Computed values

Task: estimate the PBE+D3(BJ) result for a free-standing 2D crystal of 1T-NbS$_{2}$ (P$\bar{3}$m1, No. 164) (2-layer-thick film).
Answer: cleavage energy 0.63 J/m2

Task: estimate the rev-vdW-DF2 result for a sheet of Mg3ICl5 (P31m) (2 layers).
Answer: cleavage energy 0.17 J/m2

Task: estimate the CHGNet 0.3.0+D3(BJ) (machine-learned potential) result for a free-standing 2D crystal of TiS$_{3}$ (P2$_{1}$/m, No. 11) (2-layer-thick film).
Answer: cleavage energy 0.46 J/m2

Q: What does rVV10 give for a free-standing 2D crystal of alpha-GeS (2-layer-thick film)?
A: The cleavage energy is 0.53 J/m2.

Q: What does rev-vdW-DF2 give for a free-standing 2D crystal of α-PbO (3-layer-thick film)?
A: The cleavage energy is 0.29 J/m2.

Q: What does PBE+D3(BJ) give for a free-standing 2D crystal of CaNiPI (R3m, No. 160) (2-layer-thick film)?
A: The cleavage energy is 0.40 J/m2.

Q: What does PBE+D3(BJ) give for a free-standing 2D crystal of 4H-CdI$_{2}$ (P6$_{3}$mc, No. 186) (1-layer-thick film)?
A: The cleavage energy is 0.22 J/m2.

Task: estimate the optB88-vdW result for a free-standing 2D crystal of ScNbS$_{4}$ (P2/m, No. 10) (1-layer-thick film).
Answer: cleavage energy 0.47 J/m2